zinc-blende CdTe (F-43m) | r2SCAN+rVV10 | heat capacity per unit mass at room temperature 0.203 J/g·K
cristobalite-type BAsO4 (I-4) | r2SCAN meta-GGA | heat capacity per unit mass at room temperature 0.587 J/g·K
InGaO3 (R-3) | r2SCAN meta-GGA | heat capacity per unit mass at room temperature 0.420 J/g·K
orthorhombic CaZrO3 (Pnma) | r2SCAN meta-GGA | heat capacity per unit mass at room temperature 0.567 J/g·K
VS (Cmcm) | r2SCAN meta-GGA | heat capacity per unit mass at room temperature 0.539 J/g·K
B1 MgO | r2SCAN meta-GGA | heat capacity per unit mass at room temperature 0.932 J/g·K
Gd3ScO6 (R-3) | r2SCAN meta-GGA | heat capacity per unit mass at room temperature 0.336 J/g·K
AgCuCdSiS4 (I-4) | r2SCAN meta-GGA | heat capacity per unit mass at room temperature 0.407 J/g·K
MgHgZn2Se4 (I-42m) | r2SCAN+rVV10 | heat capacity per unit mass at room temperature 0.282 J/g·K